First-principles data

Compound & Space group & Theory & Result \\
\hline
CoCuSi2 & Pmc21 & GGA-PBEsol & volume of the unit cell 97.46 Å³; number of formula units Z 2 \\
Sb$_2$STe$_2$ & No. 12 & rVV10 & unit cell volume (Z = 2) 309.7 Å³ \\
Zr$_2$GeSiO$_8$ & No. 82 & rigid-ion Morse (force field) & unit cell volume 246.0 Å³; number of formula units Z 2; volume per atom 10.25 Å³ \\
AsPO2F2 & P1 & rVV10 & unit cell volume (6 atoms) 93.58 Å³ \\